DFT results

With r2SCAN, we obtain for Li₂RhIn intermetallic (F4̄3m) a unit cell volume (16 atoms) of 245.8 Å³ and a volume per atom of 15.36 Å³. With r2SCAN+D4, we obtain for POIBr₂ (Pnma) a unit-cell volume of 608.2 Å³ and a number of formula units Z of 4. With HSE06, we obtain for VPd2Au (P4/mmm) a unit cell volume of 59.95 Å³ and a number of atoms in the cell of 4. Calculations on the yttrium niobium oxide Y₃NbO₇ (P1̄) with r2SCAN yield a unit cell volume of 291.7 Å³ and a number of atoms in the cell of 22.